DFT results

Q: What does DFT-r2SCAN give for YMg2Ag2 (space group #139)?
A: The energy above hull is 58 meV/atom, the cohesive energy is 2.85 eV/atom, the states at Fermi level is 0.56 per eV per atom, the unenhanced Sommerfeld coefficient is 6.65 mJ/(mol K²) and the density is 5.30 g/cm³.

Q: What does DFT-r2SCAN give for VCuAu2 (space group #123)?
A: The energy above hull is 13 meV/atom, the cohesive energy is 3.97 eV/atom, the states at Fermi level is 0.36 per eV per atom, the unenhanced Sommerfeld coefficient is 3.36 mJ/(mol K²), the density is 13.84 g/cm³ and the formation energy with spin-orbit coupling is -0.136 eV/atom.

Q: What does r²SCAN+rVV10 give for MgMnSe2 (space group #160)?
A: The isochoric heat capacity (50 K) is 32.0 J/(mol K), the isochoric heat capacity (100 K) is 61.2 J/(mol K), the isochoric heat capacity (200 K) is 85.6 J/(mol K), the isochoric heat capacity (298 K) is 92.8 J/(mol K), the isochoric heat capacity (600 K) is 98.0 J/(mol K) and the isochoric heat capacity (1000 K) is 99.2 J/(mol K).

Task: estimate the r²SCAN+U result for SrZnNi(PO4)2 (space group #2).
Answer: vibrational entropy (50 K) 16 J/(mol K), vibrational entropy (100 K) 61 J/(mol K), vibrational entropy (200 K) 155 J/(mol K), vibrational entropy (298 K) 234 J/(mol K), vibrational entropy (600 K) 413 J/(mol K) and vibrational entropy (1000 K) 566 J/(mol K)

Q: What does PBEsol+DMFT give for ordered Zr2.5Ti0.5Sn (space group #139)?
A: The electronic heat capacity coefficient γ is 12.924 mJ/(mol K²).

Q: What does r²SCAN+DMFT at 600 K with a fixed double counting give for Zr4Co2In4Sn (space group #10)?
A: The magnetic ions' share of the states at the poorer edge of the gap by DMFT, taken as 0 if there is no gap or a wide band sets it is 0.00 % and the electronic heat capacity coefficient by DMFT is 12 mJ/(mol K²).

Q: What does DFT-r2SCAN give for Ba2Mg3Ag2 (space group C2/m)?
A: The energy above hull is 18 meV/atom, the cohesive energy is 2.32 eV/atom, the states at Fermi level is 0.64 per eV per atom, the unenhanced Sommerfeld coefficient is 10.50 mJ/(mol K²) and the density is 4.45 g/cm³.

Q: What does DFT-r2SCAN give for Y2NiRh (space group #225)?
A: The energy above hull is 36 meV/atom, the cohesive energy is 5.17 eV/atom, the states at Fermi level is 0.53 per eV per atom, the unenhanced Sommerfeld coefficient is 5.00 mJ/(mol K²) and the density is 7.19 g/cm³.

Task: estimate the DFT-r2SCAN result for RuRhCuSi (space group #216).
Answer: energy above hull 77 meV/atom, cohesive energy 5.47 eV/atom, states at Fermi level 1.01 per eV per atom, unenhanced Sommerfeld coefficient 9.52 mJ/(mol K²) and density 9.87 g/cm³

Task: estimate the r²SCAN, harmonic result for TbNi6Ge4 (space group P-6m2).
Answer: ratio of the lowest phonon gap's upper edge to its lower (1 if there is no gap) by r2SCAN 1, zero-point energy by r2SCAN 33.2 meV per atom and vibrational entropy at 298 K by r2SCAN 345 J/(mol K)

Q: What does DFT-r2SCAN give for Pd2Zn5 (space group #127)?
A: The energy above hull is 82 meV/atom, the cohesive energy is 2.55 eV/atom, the states at Fermi level is 0.36 per eV per atom, the unenhanced Sommerfeld coefficient is 5.95 mJ/(mol K²) and the density is 8.58 g/cm³.

Q: What does DFT-r2SCAN give for Y2Ni2Sn (space group #71)?
A: The energy above hull is 19 meV/atom, the cohesive energy is 4.75 eV/atom, the states at Fermi level is 0.67 per eV per atom, the unenhanced Sommerfeld coefficient is 7.90 mJ/(mol K²), the density is 6.93 g/cm³ and the formation energy with spin-orbit coupling is -0.586 eV/atom.

Q: What does DFT-r2SCAN give for Sr3SnGe3 (space group #63)?
A: The energy above hull is 45 meV/atom, the cohesive energy is 3.53 eV/atom, the states at Fermi level is 0.36 per eV per atom, the unenhanced Sommerfeld coefficient is 5.95 mJ/(mol K²), the density is 5.08 g/cm³ and the formation energy with spin-orbit coupling is -0.633 eV/atom.

Task: estimate the DFT-r2SCAN result for Cr2NiPt5 (space group #55).
Answer: energy above hull 28 meV/atom, cohesive energy 5.32 eV/atom, states at Fermi level 0.78 per eV per atom, unenhanced Sommerfeld coefficient 14.80 mJ/(mol K²), density 16.5 g/cm³ and formation energy with spin-orbit coupling -0.301 eV/atom

Q: What does DFT-PBEsol give for HfGeO4 (space group #141)?
A: The mean electronic relative permittivity is 4.308, the mean linear thermal expansion coefficient at 300 K is 2.451 10⁻⁶/K, the mean Grüneisen parameter at 300 K is 0.596, the heat capacity at constant pressure at 300 K is 110.22 J/(mol K), the entropy at 298.15 K is 109.98 J/(mol K) and the long-wavelength refractive index (mean over directions) is 2.076.

Q: What does r²SCAN+U give for ZnMnTeO6 (space group P-31c)?
A: The vibrational entropy (50 K) is 8.1 J/(mol K), the vibrational entropy (100 K) is 33.3 J/(mol K), the vibrational entropy (200 K) is 92.7 J/(mol K), the vibrational entropy (298 K) is 148.5 J/(mol K), the vibrational entropy (600 K) is 278.1 J/(mol K) and the vibrational entropy (1000 K) is 386.1 J/(mol K).